Calculated properties

Within r2SCAN, ScNbGaC (P-6m2) is found to have a magnetic moment of 0.00 μB/atom. Within r2SCAN+rVV10, Mn2VTe5 (Pbca) (remark: the magnetic order is undecided) is found to have a magnetic moment of 0.00 μB/atom. Ti2CoNiRh2Al2 (P-4m2) was studied in r2SCAN, where its magnetic moment equals 0.00 μB/atom. Within HSE06, Ti3Cu2In3 (P-62m) (+0.8% biaxial strain in the (0001) plane) is found to have a magnetic moment of 0.12 μB/atom. Within r2SCAN, TiCo2Al2 (R3m) (-3% uniaxial strain along [0001]) is found to have a magnetic moment of 0.38 μB/atom. Within r2SCAN, Y4TaN5 (C2/m) is found to have a magnetic moment of 0.00 μB/atom. ErCoIn5 (P4/mmm) was studied in r2SCAN (remark: 4f moments left out), where its magnetic moment equals 0.00 μB/atom. Within r2SCAN, alpha-uranium(VI) oxide (P-3m1) is found to have a magnetic moment of 0.00 μB/atom. Sc5In4 (P63/mcm) was studied in r2SCAN, where its magnetic moment equals 0.11 μB/atom. Tl2CdPuSe4 (P2/m) was studied in r2SCAN+rVV10, where its magnetic moment equals 0.00 μB/atom. barite-type europium(II) sulfate was studied in r2SCAN, where its magnetic moment equals 1.17 μB/atom. Within r2SCAN, NbFe2 (Fd-3m) is found to have a magnetic moment of 1.48 μB/atom. Ca3La2N4 (P-3m1) was studied in r2SCAN, where its magnetic moment equals 0.00 μB/atom. Within r2SCAN, Fe3GaN (Cmcm) (+1.5% biaxial strain in the (001) plane, other dimensions held) is found to have a magnetic moment of 1.42 μB/atom. Dy5BS4 (I4/m) was studied in r2SCAN (remark: 4f moments left out), where its magnetic moment equals 0.00 μB/atom. Within r2SCAN+U, sodium manganese silicate (Na2MnSiO4) (Pc) is found to have a magnetic moment of 0.00 μB/atom. Within HSE06, La2MnSn (R3m) (remark: not the ground state) is found to have a magnetic moment of 0.78 μB/atom. NpAlGa (P6/mmm) (+3.6% biaxial strain in the (0001) plane) was studied in PBEsol, where its magnetic moment equals 1.24 μB/atom. Rb2CdPaSe4 (P2/m) was studied in r2SCAN+rVV10, where its magnetic moment equals 0.00 μB/atom. Within r2SCAN+U, Sr4NiTaO8 (Cmmm) is found to have a magnetic moment of 0.07 μB/atom. FrGdTe4 (P4/nbm) was studied in r2SCAN+rVV10, where its magnetic moment equals 0.00 μB/atom. Hf2FeAl (P4/mmm) (spins 120° spiral) was studied in AM05, where its magnetic moment equals 0.00 μB/atom. Within r2SCAN, Ca2CoCuN (P4/mmm) is found to have a magnetic moment of 0.00 μB/atom. Within r2SCAN, gadolinium thiophosphate (GdPS4) (I41/acd) (remark: the magnetic order is undecided) is found to have a magnetic moment of 0.00 μB/atom.